Calculated properties

Formula; Symmetry; Case; Functional; Computed band gap [eV]; experiment
RbSCl3; #2; -; HSE; 3.4; -
Sr3Ta2O8; #15; -; r²SCAN; 4.5; -
CoCrS2; #115; -; HSE; 0.0; -
Han blue; #130; -; HSE; 4.7; -
WO3; P-3; -; r²SCAN; 2.8; WO3 (P21/c): band gap = 2.8 eV (n-type)
YNiRhGe2; #129; -; r²SCAN; 0.0; -
ThRu2P2; #62; -; HSE; 0.6; -
AgICl2; C2/m; -; r2SCAN+rVV10; 0.9; -
Ba3MgZn; #63; -; r²SCAN; 0.0; -
La3CoSn7; #38; -; r²SCAN; 0.0; -
Na2CuO2; #71; -; r2SCAN+U; 1.5; -
KCa(NH2)3; #14; -; HSE; 3.6; -
Ga3In4As4Sb3; #160; (0001) biaxial strain, ε = +2%; HSE; 0.2; -
K4Ac3BiO8; #166; -; HSE; 4.4; -
L12 MnPt3; -; -; r²SCAN; 0.0; -
TaNiAs; #189; -; HSE; 0.0; -